orthorhombic ZnEuSrTe₃ (Cmcm) / r²SCAN+rVV10 / E above hull: 71 meV per atom / cohesive energy per atom: 3.70 eV/atom / calculated density: 5.85 g cm⁻³ / heat of formation with spin-orbit effects included: -1.436 eV/atom
orthorhombic Al₂Cu₄NbTi (Pmm2) / HSE06 hybrid DFT / density of states N(E) averaged over approximately EF ± 0.2 eV: 0.509 states/eV per atom